Q: What does r2SCAN+rVV10 give for C<sub>22</sub>H<sub>32</sub>Na<sub>2</sub>O<sub>16</sub> (P-1, no. 2)?
A: The energy above hull is 117 meV/atom, the cohesive energy is 4.71 eV/atom and the density is 1.52 g/cm³.

Task: estimate the r2SCAN meta-GGA result for CaYGa (Cmcm).
Answer: field gradient Vzz (Ca) -1.53 ×10²¹ V/m², field gradient's asymmetry (Ca) 0.97, quadrupole coupling size (Ca) 1.51 MHz, highest NQR line (Ca) 0.291 MHz, field gradient Vzz (Y) 4.87 ×10²¹ V/m² and field gradient's asymmetry (Y) 0.54

Q: What does r2SCAN meta-GGA give for Ag<sub>2</sub>AlS<sub>4</sub>Sn (I-4, no. 82)?
A: The resistivity times mean free path along worst axis is 228 ×10⁻¹⁶ Ω m² and the spin polarisation of current is -49 %.

Q: What does r2SCAN+rVV10 give for NbAu<sub>2</sub>(10-10) on top of CaGe<sub>2</sub>O<sub>5</sub>(010) (remark: this method failed a lab check: work of separation)?
A: The work of separation is 2.77 J/m².

Task: estimate the r2SCAN+SOC result for Cd substituting for Au in KAuC2 (P4/mmm) (1 in 8) (remark: doubtful).
Answer: substitution energy 1.4 eV

Task: estimate the r2SCAN meta-GGA result for AsBaBrMg (P4/nmm, no. 129) ((110)-plane biaxial strain: -1%).
Answer: strain normal to the (110) plane 0.536 %

Q: What does r2SCAN meta-GGA give for Ca6Bi2ON (Fm-3m)?
A: The energy of formation is -1.5 eV per atom.

Q: What does r2SCAN+rVV10 and r2SCAN give for AsGaSSi (P3m1, no. 156)?
A: The strongest infrared line is 285 cm-1, the strongest infrared line's intensity is 507 km/mol, the total infrared intensity is 741 km/mol and the highest polar longitudinal frequency is 459 cm-1.

Q: What does MACE-MPA-0 (machine-learned potential) give for La3Cu2Ge4 (C2/m)?
A: The volume is 23 Å³ per atom.

Q: What does r2SCAN meta-GGA give for N<sub>4</sub>NbTi<sub>4</sub> (I4/m, no. 87)?
A: The volume is 11 Å³ per atom.

Q: What does HSE06 hybrid DFT give for Cu<sub>2</sub>F<sub>6</sub>Ni (C2/m, no. 12)?
A: The calculated least direct gap is 4.22 eV.

Task: estimate the r2SCAN meta-GGA result for the CuAl/GaN(000-1) interface.
Answer: interface energy -0.17 J/m²

Q: What does PET-OMat-S (machine-learned potential) give for Ba2N2H (C2/c) (remark: without LO-TO splitting)?
A: The top optical phonon is 1327 cm⁻¹.

Task: estimate the r2SCAN meta-GGA result for S<sub>2</sub>TeTi<sub>2</sub> (P2<sub>1</sub>/m, no. 11).
Answer: net spin moment (with spin-orbit coupling) 0.23 μB per formula unit

Task: estimate the r2SCAN meta-GGA result for Au<sub>6</sub>YZr (Pmm2, no. 25).
Answer: elastic constant (C44) 52.5 GPa, elastic constant (C55) 27.8 GPa and elastic constant (C66) 34.8 GPa

Task: estimate the r2SCAN+rVV10 result for GdNbO<sub>4</sub> (C2/c, no. 15).
Answer: net moment 0.0 μB per atom